Simulation summary

With r²SCAN, we obtain for SrCaSb4 (#6) a total magnetic moment of 0.00 μB/formula unit.
With r²SCAN, we obtain for NiPt3 (Pmmm) a magnetic moment of 2.1 μB per formula unit.
With HSE, we obtain for MgMo2O4 (#216) a total magnetization per formula unit of 0.00 μB.
Calculations on Ca8Y7Bi8InSe32 (#12) with HSEsol yield a net magnetic moment of 0.00 μB per formula unit.
With r²SCAN, we obtain for Rb2TiIrO6 (Cmc21) a magnetic moment per formula unit of 0.00 μB.
With optB86b-vdW, we obtain for TaMoN (#129) a total magnetic moment of 0.00 μB per formula unit.
With r²SCAN, we obtain for FePd6Ir (#123) (remark: doubtful; another spin order may be lower) a total magnetization per formula unit of 3.16 μB.
With GGA-PBEsol, we obtain for Fe3Pt2Pd3 (#115) (remark: another spin order may be lower) a net moment of 10.68 μB/formula unit.
Calculations on TiWRuCo (#99) with GGA-PBEsol (remark: another spin order may be lower) yield a total magnetic moment of 0.65 μB/formula unit.
With r²SCAN, we obtain for HfNb2C2 (#71) a total magnetic moment of 0.00 μB/formula unit.
With r²SCAN+rVV10, we obtain for AgSrTeF (#129) a net magnetic moment of 0.00 μB per formula unit.
Calculations on Ti2ReGa5 (#123) with r²SCAN yield a magnetic moment per formula unit of 0.00 μB.
With GGA-PBE, we obtain for GdMoO4 (P2/c) a total magnetic moment of 6.0 μB/formula unit.
With r²SCAN+rVV10, we obtain for V2Se3S (Pm) a total spin moment of 2.19 μB per formula unit.
With r²SCAN, we obtain for KCu3Cd(CN)6 (#146) a magnetic moment per formula unit of 0.00 μB.
Calculations on CaBi3 (#139) with r²SCAN yield a magnetic moment of 0.00 μB/formula unit.
With r²SCAN, we obtain for LiSrNiF6 (#163) (remark: other calculations of this phase find no net moment) a net magnetic moment of 3.00 μB per formula unit.
Calculations on triclinic NiV2O6 with r²SCAN yield a total magnetization of 0.00 μB per formula unit.
Calculations on perovskite KCoF3 with r²SCAN0 (remark: in its own antiferromagnetic order) yield a magnetic moment per formula unit of 0.00 μB.
Calculations on α-PbO (#129) with optB86b-vdW yield a magnetic moment of 0.00 μB per formula unit.
Calculations on NaZnNiF6 (#1) with r²SCAN+U yield a total magnetization of 1.00 μB per formula unit.
Calculations on Aurivillius-phase SrBi2Ta2O9 (#36) with r²SCAN yield a magnetic moment of 0.00 μB/formula unit.
With r²SCAN+rVV10, we obtain for BaBiO2Br (#65) a magnetic moment of 0.00 μB per formula unit.
Calculations on A15 V3Ge (Pm-3n) with BLYP yield a net moment per formula unit of 0.00 μB.